First-principles data

monoclinic Ag₂CuSn₂ (space group C2/m) by DFT-PBEsol => energy of formation 0.07 eV per atom
rhombohedral BaHf₄S₈ (space group R3̄m) by r2SCAN+rVV10 => energy of formation -1.93 eV per atom
Ni2RhO4 (space group Imma) by DFT-r2SCAN => energy of formation -1.05 eV per atom
hexagonal La₂RhPdP₂ (space group P6̄m2) by DFT-r2SCAN => energy of formation -1.42 eV per atom
monoclinic Ca₂La₃Ge₅ (space group P2₁/c) by DFT-r2SCAN => energy of formation -0.80 eV per atom
vacancy-ordered double perovskite Cs₂TeBr₆ by revTPSS => energy of formation -1.15 eV per atom
tetragonal Mg₃Ga₂Cr₁₂Se₂₄ (space group I4̄m2) by DFT-r2SCAN => energy of formation -0.92 eV per atom
Pb0.933Cr0.067Te (space group Fm-3m), random alloy by r2SCAN+rVV10 => energy of formation -0.46 eV per atom
MoFeAl (space group I4mm) by DFT-r2SCAN => energy of formation -0.12 eV per atom
Nb2MoO8 (space group Cmm2) by DFT-HSE06 => energy of formation -2.48 eV per atom
HfZrNb4 (space group F-43m) by DFT-r2SCAN => energy of formation 0.06 eV per atom
monoclinic Li₂MgGeSe₂S₂ (space group C2) by DFT-HSE06 => energy of formation -1.09 eV per atom